Hf4 Rh1 Ru3 (I4/mmm, no. 139)
functional: r2SCAN
calculated energy gap: 0.00 eV